| Compound | Space group | Method | Remark | Net magnetic moment [μB/formula unit] |
|---|---|---|---|---|
| hexagonal ScOI | P6₃/m | HSE06 hybrid DFT | - | 0.00 |
| tetragonal MnFe₂O₄ | I4̄2d | r²SCAN+U | - | 0.00 |
| U3TiGe5 | P63/mcm | r2SCAN meta-GGA | - | 2.16 |
| monoclinic CsMoP₂O₇ | P2₁/c | r²SCAN+U | - | 0.00 |
| orthorhombic HoCrO₃ | Pnma | r2SCAN meta-GGA | 4f moments left out | 0.00 |
| tetragonal Co₅Ni₄Be₁₁ | P4/mmm | r2SCAN meta-GGA | - | 0.00 |
| tetragonal Ba₂TiSnO₆ | P4mm | r2SCAN meta-GGA | - | 0.00 |
| trigonal ScHfN | P3m1 | r2SCAN meta-GGA | - | 0.3 |
| hexagonal Pu₂ZnGa₃ | P6/mmm | r2SCAN meta-GGA | - | 11.69 |
| triclinic Na₃₂Mn₇TiO₃₂ | P1 | r²SCAN+U | the magnetic order is undecided | 21.00 |
| hexagonal KV₃O₆(SeO₃)(TeO₃) | P6₃ | r2SCAN meta-GGA | - | 0.00 |
| rock-salt ThN | Fm3̄m | r2SCAN meta-GGA | - | 0.00 |